Simulation summary

## Au2GdGe2La (space group P3m1, No. 156)
r2SCAN results
states at Fermi level with spin-orbit coupling: 0.15 per eV per atom

## AlCa3Na3P4 (space group P63mc, No. 186)
r2SCAN results
hole mass (in the ab plane): 1.4 m_e
hole mass (along c): 0.28 m_e

## Cu2Ga7Sc3 (space group R-3m, No. 166)
r2SCAN results
colour CIELAB (L*): 81
colour CIELAB (a*): 1
colour CIELAB (b*): 0.00
colour CIELAB (C*): 1

## příbramite (CuSbSe2) (space group Pnma), Sb vacancy, in the growth that favours it most
r2SCAN+rVV10 with HSE06 band edges results
remark: further charges may be stable
formation energy with Fermi level in mid gap: 0.62 eV

## Al4AsGaSb4 (space group Imm2, No. 44)
TASK results
calculated band gap: 1.45 eV

## MgCdTeSe (space group Cc)
r2SCAN+rVV10 and r2SCAN results
strongest Raman line: 62 cm-1
strongest Raman line percent of area: 33
strongest Raman line efficiency: 250 ×10⁻⁹ per cm per sr
total Raman efficiency: 750 ×10⁻⁹ per cm per sr
mean electronic permittivity: 5.65

## AsCr2Te6 (space group P-31m, No. 162)
SevenNet-l3i5 (machine-learned potential) results
remark: doubtful: it relaxed to a cell whose proportions differ from the given one's by over 8%; without LO-TO splitting
top optical phonon: 212 cm⁻¹

## Sc2TiO5 (space group Pnma)
HSE06 results
electronic permittivity: 4.55
refractive index: 2.13
birefringence: 0.135
reflectance below the gap: 0.131
electronic polarisability: 11.5 Å³ per formula unit

## CeLi2O6Te (space group R-3, No. 148)
r2SCAN results
field gradient Vzz (Te): 0.55 ×10²¹ V/m²
field gradient's asymmetry (Te): 0.00
field gradient Vzz (O): 10.6 ×10²¹ V/m²
field gradient's asymmetry (O): 0.12
quadrupole coupling size (O): 6.57 MHz
highest NQR line (O): 1.97 MHz

## defect chalcopyrite CdAl2Te4 (space group I-4), Si on Al's site, site 2b at 0 0 0.5, in the growth that favours it most
r2SCAN+rVV10 with HSE06 band edges results
formation energy with Fermi level at valence band top (charge +1): -0.59 eV
formation energy with Fermi level at valence band top (charge 0): 1.17 eV
formation energy with Fermi level at valence band top (charge -1): 3.15 eV

## GaInMnO4 (space group Imma, No. 74)
HSE06 results
calculated least direct gap: 1.44 eV

## Br6Ge2V (space group C2/m, No. 12)
r2SCAN+U+rVV10 results
hole mass (at 28° from [101]): 1.0 m_e
hole mass (at 13° from [10−1]): 1.8 m_e
hole mass (along b): 2.3 m_e

## cubic TiC(100)/tetragonal PrOBr(001) interface
r2SCAN+rVV10 results
remark: this method failed a lab check: work of separation
work of separation: 0.30 J/m²

## Al4As2O9 (space group Pbam, No. 55)
r2SCAN results
rms displacement at 298 K (Al, a): 0.063 Å
rms displacement at 298 K (Al, b): 0.064 Å
rms displacement at 298 K (Al, c): 0.058 Å
rms displacement at 298 K (As, a): 0.062 Å
rms displacement at 298 K (As, b): 0.062 Å
rms displacement at 298 K (As, c): 0.065 Å

## Tl2TeCl4Br2 (space group I4/mmm)
PET-OMat-S (machine-learned potential) results
remark: without LO-TO splitting
top optical phonon: 268 cm⁻¹

## Pt4S3Se5 (space group P3m1, No. 156), +1% biaxial strain parallel to (0001)
r2SCAN+D3(BJ) results
lattice constant a: 3.698 Å
lattice constant c: 20.25 Å
density: 8.803 g/cm³
mean distance to the nearest neighbour: 2.467 Å
shortest distance from S to its first shell of neighbours: 2.435 Å
longest distance from S to its first shell of neighbours: 2.435 Å

## SZr3 (space group I-4, No. 82)
r2SCAN results
remark: metallic, and in good metals electrons carry most of the heat
bulk over shear modulus: 2.10
longitudinal sound speed: 5.51 km/s
transverse sound speed: 2.97 km/s
mean sound speed: 3.32 km/s
Debye temperature: 367 K
minimum lattice thermal conductivity: 0.88 W/(m K)

## O9P2Ti2 (space group C2/m, No. 12), 300 K
r2SCAN results
cubic forces at classical thermal displacements percent of harmonic: 13
four phonon percent of heat carrying phonons scattering: 16
tunnelling percent of conductivity: 13

## Cd3SeTe2 (space group Cc, No. 9)
r2SCAN+rVV10 and r2SCAN results
remark: signs depend on the cell's orientation
piezoelectric strain coefficient (d11): 2.6 pC/N
piezoelectric strain coefficient (d12): -2.6 pC/N
piezoelectric strain coefficient (d13): -0.1 pC/N
piezoelectric strain coefficient (d15): 3.4 pC/N
piezoelectric strain coefficient (d24): 4.2 pC/N
piezoelectric strain coefficient (d26): -5.0 pC/N

## CrV (space group Imma, No. 74)
HSE06 results
density of states within about 0.2 eV of the Fermi level: 0.488 states/eV per atom
mean Fermi velocity: 5.799 10⁵ m/s
shear modulus (Hill average): 92.25 GPa
Young's modulus (Hill average): 246.1 GPa
Poisson's ratio (Hill average): 0.334
longitudinal speed of sound in a polycrystal: 7.207 km/s

## BaO2PU (space group Cmcm, No. 63)
r2SCAN results
energy of formation: -2.73 eV per atom

## antiperovskite Co3CuN
r2SCAN results
volume: 10.3 Å³ per atom

## (100) Ga3RhSr surface (space group I4mm, No. 107), d_slab = 13.0 Å
r2SCAN results
calculated band gap: 0.00 eV

## NaPO3 (space group Pnma)
HSE06 results
calculated band gap: 7.15 eV